Holes in hexagonal KSr(CO3)F (potassium strontium carbonate fluoride) (P-6m2, hexagonal) was studied in r2SCAN+SOC, where its highest power factor normalised by the relaxation time at 300 K equals 12 ×10¹⁰ W/(m K² s), its highest power factor normalised by the relaxation time at 600 K equals 20 ×10¹⁰ W/(m K² s) and its highest power factor normalised by the relaxation time at 900 K equals 25 ×10¹⁰ W/(m K² s).
Within r2SCAN+SOC, electrons in Li2CaTa2O7 (Cmcm) is found to have a highest power factor normalised by the relaxation time at 300 K of 9.9 ×10¹⁰ W/(m K² s), a highest power factor normalised by the relaxation time at 600 K of 23 ×10¹⁰ W/(m K² s) and a highest power factor normalised by the relaxation time at 900 K of 36 ×10¹⁰ W/(m K² s).
Free carriers (electrons) in tetragonal YAgOTe (P4/nmm, tetragonal) was studied in r2SCAN+SOC, where its highest power factor normalised by the relaxation time at 300 K equals 28 ×10¹⁰ W/(m K² s), its highest power factor normalised by the relaxation time at 600 K equals 70 ×10¹⁰ W/(m K² s) and its highest power factor normalised by the relaxation time at 900 K equals 96 ×10¹⁰ W/(m K² s).
Holes in orthorhombic MgB4 (magnesium tetraboride) (Pnma, orthorhombic) was studied in HSE06+SOC, where its highest power factor normalised by the relaxation time at 300 K equals 3.0 ×10¹⁰ W/(m K² s), its highest power factor normalised by the relaxation time at 600 K equals 7.9 ×10¹⁰ W/(m K² s) and its highest power factor normalised by the relaxation time at 900 K equals 14 ×10¹⁰ W/(m K² s).